{"compound": "Ba-Pd-Sn compound BaPdSn2", "space_group": "Pnma", "method": "r2SCAN", "E_form [eV per atom]": -0.63}
{"compound": "RbSn3Cl7 (rubidium tin chloride)", "space_group": "C2/m", "method": "r2SCAN+rVV10", "computed minimum direct band gap [eV]": 2.85, "computed electronic band gap Eg with SOC included [eV]": 2.53}
{"compound": "Sr3CoInO6", "space_group": "R-3c", "method": "r2SCAN+U", "high-frequency dielectric constant": 4.27, "ε_ion": 7.84, "refr. index": 2.07, "optical birefringence": 0.173, "reflectivity below the band gap": 0.121, "electronic polarizability αe [Å³ per formula unit]": 18.3}
{"compound": "Rb3AgCu2Cl8", "space_group": "C2/m", "method": "r2SCAN+U+rVV10", "avg. Bader vol. (Rb) [Å³]": 28.3, "avg. Bader vol. (Ag) [Å³]": 17.5, "avg. Bader vol. (Cu) [Å³]": 13.8, "avg. Bader vol. (Cl) [Å³]": 31.6}
{"compound": "amorphous Si–N–O (40 at.% Si, 40 at.% N and 20 at.% O)", "system": "point defect Mg_{i}, mean over sites", "method": "HSE06", "remark": "this method failed its lab check in oxides; a learned potential made the glass", "(2+/0) CTL above the VBM [eV]": 2.63, "(2+/0) CTL below the CBM [eV]": 2.05}
{"compound": "Ag2AlGaS4 (silver aluminum gallium sulfide)", "space_group": "P2221", "system": "2 + 2 superlattice", "method": "PET-OMAD-S+D3(BJ) (machine-learned potential)", "bulk modulus K [GPa]": 76}
{"compound": "Fr3PtH5", "space_group": "P4/mbm", "method": "r2SCAN+rVV10", "average partial charge on francium by Bader partitioning [e]": 0.79, "average partial charge on platinum by Bader partitioning [e]": -0.22, "average partial charge on hydrogen by Bader partitioning [e]": -0.43}
{"compound": "Ca6Au2Ga", "space_group": "Fmmm", "method": "r2SCAN", "ρλ product along the least favorable axis [×10⁻¹⁶ Ω m²]": 42.4}